DFT results

GGA-PBEsol run on Zr3Ga3Al2 in Pmmm, +0.75% biaxial strain in the (100) plane finished: density of states within about 0.2 eV of the Fermi level = 0.498 states/eV per atom, energy relative to the unstrained cell = 1.067 meV/atom, mean in-plane stress, positive in tension = 1.210 GPa
AM05 run on CuLu2La in P4mm finished: density of states within about 0.2 eV of the Fermi level = 1.441 states/eV per atom, mean Fermi velocity = 2.390 10⁵ m/s
GGA-PBEsol run on ZrTa2AsP2 in Amm2 finished: density of states within about 0.2 eV of the Fermi level = 0.737 states/eV per atom, shear modulus (Hill average) = 98.81 GPa, Young's modulus (Hill average) = 250.0 GPa, Drude plasma energy (mean over directions) = 3.034 eV, resistivity times mean free path, ρλ (mean over directions) = 15.91 10⁻¹⁶ Ω m², Poisson's ratio (Hill average) = 0.265
HSE run on AlB2-type BaGa2 in P6/mmm finished: density of states within about 0.2 eV of the Fermi level = 0.455 states/eV per atom, shear modulus (Hill average) = 29.21 GPa, Young's modulus (Hill average) = 70.25 GPa, elastic constant C11 = 88.94 GPa, elastic constant C12 = 25.99 GPa, elastic constant C13 = 14.20 GPa
optB88-vdW run on Sc4Sb2PS in P4/mmm finished: density of states within about 0.2 eV of the Fermi level = 0.295 states/eV per atom
r²SCAN run on Al3NiSc2 in R-3m finished: density of states within about 0.2 eV of the Fermi level = 0.701 states/eV per atom, shear modulus (Hill average) = 75.71 GPa, Young's modulus (Hill average) = 184.0 GPa, elastic constant C11 = 209.3 GPa, elastic constant C12 = 58.21 GPa, elastic constant C13 = 53.53 GPa
r²SCAN+rVV10 run on IrPtGeSi in Pm, biaxially strained by +1.5% in the (010) plane, cell otherwise fixed finished: density of states within about 0.2 eV of the Fermi level = 0.153 states/eV per atom
r²SCAN+SOC run on ScHf2N in P63/mmc, under uniaxial strain of +1.2% in the [11-20] direction finished: density of states within about 0.2 eV of the Fermi level = 0.767 states/eV per atom
SG4 run on Pd3ZrGe2Si2 in Pm, keeping the ZrCo3Ge2Si2 lattice finished: density of states within about 0.2 eV of the Fermi level = 0.310 states/eV per atom
HSE run on Ru2Mo, film, in (0001) orientation,, ~13 Å thick, outermost Ru replaced by Ni finished: density of states within about 0.2 eV of the Fermi level = 0.586 states/eV per atom
HSE run on CdNi2Sc3 in P4/mmm finished: density of states within about 0.2 eV of the Fermi level = 0.517 states/eV per atom, shear modulus (Hill average) = 50.33 GPa, Young's modulus (Hill average) = 126.9 GPa, elastic constant C13 = 51.29 GPa, elastic constant C33 = 134.5 GPa, elastic constant C44 = 54.11 GPa
GGA-PBEsol run on SnNiSb in R-3m finished: density of states within about 0.2 eV of the Fermi level = 0.519 states/eV per atom
DFT-LDA run on YBa3 in P-6m2 finished: density of states within about 0.2 eV of the Fermi level = 1.504 states/eV per atom
TM run on Fe3MnSi4 in R3 finished: density of states within about 0.2 eV of the Fermi level = 0.533 states/eV per atom, spin polarisation near the Fermi level = -55.77 %, largest spin moment on one atom = 0.757 μB
GGA-PBEsol run on Ge4C in R3m, biaxially strained by +3% in the (0001) plane, cell otherwise fixed finished: density of states within about 0.2 eV of the Fermi level = 0.127 states/eV per atom, energy relative to the unstrained cell = 19.11 meV/atom, mean in-plane stress, positive in tension = 5.233 GPa
r²SCAN+SOC run on Co2Ag2In3Sb3 in P3m1, under uniaxial strain of -2.4% in the [1-100] direction finished: density of states within about 0.2 eV of the Fermi level = 0.499 states/eV per atom, energy relative to the unstrained cell = 2.195 meV/atom, uniaxial stress, positive in tension = -1.456 GPa